Calculated properties

GW (G₀W₀@r²SCAN) predicts that dehydroxylated pyrophyllite (Al2Si4O11) in P-1, no. 2 has a computed bandgap energy of 8.0 eV.
hybrid DFT (HSE06) gives tetragonal Sr(AsF6)2 in I-42d, no. 122 a computed bandgap energy of 8.3 eV.